DFT results

Within r2SCAN+rVV10, Th2Se3S (#11) is found to have a conventional cell volume of 294.1 Å³ and a number of formula units Z of 2.

NbV3Rh4In2 (Amm2) was studied in r2SCAN meta-GGA, where its conventional cell volume (20 atoms) equals 306.7 Å³ and its volume per atom equals 15.33 Å³.